Calculated properties

We ran G0W0@r²SCAN on hexagonal Au2SnSb in P63/mmc, hexagonal and found that its τe at 2 eV (G₀W₀) is 9.0 fs, its single-shot GW inelastic MFP of excited electrons at 2 eV is 10.0 nm, its single-shot GW inelastic MFP of excited electrons at 5 eV is 2.2 nm, its G0W0 hole lifetime at 2 eV is 9.5 fs and its hot-hole inelastic mean free path λh at 2 eV from one-shot GW is 8.0 nm. When a monoclinic Cr2WO7(1 1 0) slab in Cm, monoclinic is calculated with r2SCAN, the surface energy γ is 0.09 J/m2. When tetragonal YbFCl in P4/nmm, tetragonal (external pressure of 12 GPa) is calculated with HSE06 (remark: doubtful: two programs disagree under PBEsol; 4f levels left out), the calculated minimum direct band gap is 6.898 eV. When monoclinic Rb2ZnI4 in P21/m, monoclinic is calculated with r²SCAN+rVV10 shifted to the HSE06 gap, the refractive index n (λ → ∞) is 1.86, the high-frequency dielectric constant ε∞ is 3.46, the index of refraction at 589 nm is 1.91, the static electronic birefringence is 0.010, the birefringence value (Δn) at λ = 589 nm is 0.010 and the Abbe value is 24. When monoclinic CoAu2Te5 in C2/m, monoclinic is calculated with r²SCAN+rVV10, the volume is 26.2 Å3/atom. We ran r2SCAN on tetragonal LiAgPdCl6 in P42nm, tetragonal and found that its electron effective mass in the ab plane is 0.57 m₀ and its me*[001] is 22 m₀. We ran PBEsol on alpha-NaFeO2-type SrHfN2 in R-3m, rhombohedral and found that its lowest q = 0 optical phonon frequency ν_opt (minus sign if imaginary) is 94.84 cm^-1, its average lattice thermal conductivity at 300 K is 8.887 W/mK, its basal-plane (⊥ c) lattice thermal conductivity at T = 300 K is 9.776 W/mK, its lattice contribution to the c-axis thermal conductivity at 300 K is 7.111 W/mK and its average κL at 300 K (isotopically pure) is 8.949 W/mK. When hexagonal Hf4AuInC2 in P-6m2, hexagonal is calculated with r2SCAN, the mean imaginary part of the interband dielectric function from 800 to 2500 nm is 28. We ran r2SCAN on tetragonal Gd3Rh2Ag in P4/mmm, tetragonal and found that its average QTAIM charge of Gd is 1.42 e, its average QTAIM charge of Rh is -1.58 e and its average QTAIM charge of Ag is -1.10 e. We ran HSE06 on monoclinic C6H3ClF3NO in P21/c, monoclinic and found that its calculated band gap is 4.05 eV. We ran r2SCAN on a half-Heusler LiAlSi(3 1 1) slab (terminated by half a layer of Si over Li, from the bulk band edges) and found that its surface ionization potential is 3.82 eV. We ran r2SCAN on Y3BiO6 in Cmc21 and found that its Kurtz–Perry effective second-harmonic generation coefficient dKP is 13.3 pm/V, its maximum SHG coefficient d for parallel pump and harmonic polarizations is 24.0 pm/V and its Miller coefficient is 0.250 pm/V. We ran PET-OMat-S (machine-learned potential) on cubic Ba2AuP in Fm-3m, cubic and found that its volume is 31.5 Å3/atom. We ran r2SCAN on cubic Ca2Ir2O7 in Fd-3m, cubic and found that its shear modulus μ is 89 GPa. When tetragonal BaIn2Al2 in I4/mmm, tetragonal is calculated with r2SCAN, the intermediate principal plasma energy normalized to the largest is 1, the solar absorptance αs (flat surface) is 40 %, the luminous transmittance in daylight (200 nm film) is 0.00 %, the plasmonic quality factor −ε1/ε2 at 555 nm is 0.08, the optical reflectance for 555 nm light is 61 % and the reflectivity difference ΔR between polarisations at λ = 555 nm is 0 points. When the SnO2(110)/Ag(001) interface is calculated with r²SCAN+rVV10 (remark: this method failed a lab check: a work of adhesion's change between two substrates), the work of separation W_sep is 1.36 J/m2, the interfacial work of adhesion (bounded above by 2γ of the metal) is 1.36 J/m2 and the wetting angle is 87 °. When TaMoNi12Ga2 in I4/mmm is calculated with PBEsol, the calculated band gap is 0.00 eV. We ran r²SCAN + SOC on electrons in Ca2MgSb2 in Cmc21 (remark: The undoped crystal's own electrons and holes change the coefficient by 10 μV/K or more up to 10¹⁸ per cm³ at 900 K, and the second set's often at heavier doping and lower temperature too. Those values hang on the gap, and on giving electrons and holes the same relaxation time. r2SCAN usually makes a gap too narrow. HSE06 gives these bands a gap of 0.85 eV) and found that its S at carrier concentration 1e+18 cm⁻³ and T = 300 K is -392 μV/K, its S at carrier concentration 1e+19 cm⁻³ and T = 300 K is -202 μV/K and its S at carrier concentration 1e+20 cm⁻³ and T = 300 K is -63 μV/K. We ran LDA on tetragonal HfRu2Si2 in I4/mmm, tetragonal and found that its volume is 15.0 Å3/atom. We ran HSE06 on a tantalum vacancy (VTa) in orthorhombic CaBi2Ta2O9 in Cmc21, orthorhombic and found that its (3+/2+) defect level above the top of the valence band is 0.65 eV, its (3+/2+) defect level below the bottom of the conduction band is 3.60 eV, its (0/-) defect level above the top of the valence band is 1.33 eV, its (0/-) defect level below the bottom of the conduction band is 2.92 eV, its (-/2-) defect level above the top of the valence band is 1.61 eV and its (-/2-) defect level below the bottom of the conduction band is 2.64 eV. We ran r²SCAN shifted to the HSE06 gap on orthorhombic BaLa2TiN4 in Cmcm, orthorhombic and found that its refractive index n (λ → ∞) is 2.61, its high-frequency dielectric constant ε∞ is 6.79, its index of refraction at 589 nm is 2.91, its static electronic birefringence is 0.069, its birefringence value (Δn) at λ = 589 nm is 0.065 and its direct absorption onset at α = 1 μm⁻¹ is 2.17 eV. When trigonal Ca2MgGa6 in P-3m1, trigonal is calculated with r2SCAN, the principal component of the electric field gradient at the calcium site is 0.52 ×10²¹ V/m², the ηQ(Ca) is 0.00, the Ca quadrupolar coupling constant CQ (absolute value) is 0.515 MHz, the highest nuclear quadrupole resonance frequency of calcium is 0.110 MHz, the principal component of the electric field gradient at the magnesium site is -0.29 ×10²¹ V/m² and the ηQ(Mg) is 0.00. We ran r2SCAN on triclinic CsK3Sn2Cl8 in P1, triclinic and found that its magnetization M is 0.00 μB/atom. When cubic Kr in Fm-3m, cubic is calculated with DSH, the calculated minimum direct band gap is 12.43 eV. When Kr (solid, Fm-3m) is measured, the band gap is 11.61 eV. When Mn2Fe2O7 in Fd-3m is calculated with r2SCAN, the stabilisation energy of spiral magnetic order with respect to the lowest-energy collinear order is 0.0 meV per magnetic atom, the spin-spiral rotation angle per unit length is 0 ° per nm, the spin-spiral turn angle between the closest neighbors that turn, measured from collinear alignment is 0.00 ° and the relative reduction in the energy cost of a spin twist due to competing magnetic couplings is 20 %. When tin incorporated on the indium sublattice (SnIn) in cubic In3AlAs4 in P-43m, cubic is calculated with HSE06 (remark: further charges may be stable), the (+/0) defect level above the top of the valence band is 1.03 eV and the (+/0) defect level below the bottom of the conduction band is 0.00 eV. When TbNi2B2C in I4/mmm is calculated with r2SCAN, the density is 7.96 g/cm^3, the E_hull (compound itself excluded from the hull) is -29 meV per atom and the N(EF) is 0.51 per eV per atom. When orthorhombic Ca2SnO4 in Pbam, orthorhombic is calculated with a calculation of effective masses (r²SCAN on HSE06's structure, without spin-orbit coupling), the separation ΔE between the top valence band and the next lower band at the hole band edge is 0.06 eV. When orthorhombic MgAlON in Pca21, orthorhombic is calculated with r2SCAN, the CBM effective mass is 0.34 m₀. We ran r2SCAN on monoclinic Ag6CuF8 in C2/m, monoclinic and found that its conduction-band effective mass along b is 0.42 m₀, its me* at 12° from a is 0.44 m₀ and its me* at 12° from the ab-plane normal is 0.60 m₀. We ran r2SCAN on AgPd4Se8 in F-43m and found that its volume is 23.0 Å3/atom. We ran r²SCAN + SOC on holes in orthorhombic LaAsS in Pnma, orthorhombic (remark: The undoped crystal's own electrons and holes change the coefficient by 10 μV/K or more up to 10¹⁸ per cm³ at 300 K, up to 10¹⁹ at 600 K and up to 10²⁰ at 900 K, and the second set's often at heavier doping and lower temperature too. Those values, of which some even have their sign reversed, hang on the gap, and on giving electrons and holes the same relaxation time. r2SCAN usually makes a gap too narrow. HSE06 gives these bands a gap of 0.10 eV) and found that its S at carrier concentration 1e+18 cm⁻³ and T = 300 K is 77 μV/K, its S at carrier concentration 1e+19 cm⁻³ and T = 300 K is 145 μV/K and its S at carrier concentration 1e+21 cm⁻³ and T = 300 K is 36 μV/K.